monoclinic K2Li2ThO4 (space group C2/m), ε_biax = -1.5% in the (001) plane
functional: DFT-r2SCAN
calculated smallest direct gap: 4.162 eV